We ran HSEsol on a Cr atom occupying a vanadium lattice site in V2W (I4/mmm) (1 of 18 replaced) and found that its density of states within about 0.4 eV of the Fermi level is 0.916 states/eV per atom.
We ran BEEF-vdW on a Si atom occupying an O lattice site (site 1 of 3) in gamma-trititanium pentaoxide (1 of 20 replaced) and found that its density of states within about 0.4 eV of the Fermi level is 0.641 states/eV per atom.